DFT results

SnZrTiS6 (Cm); MACE-MPA-0+D3(BJ) (machine-learned potential); lowest optical phonon at the zone centre (negative if imaginary) -32.39 cm⁻¹
SrBaS2 (R-3m); r²SCAN+rVV10; distance to the next valence band 0.00 eV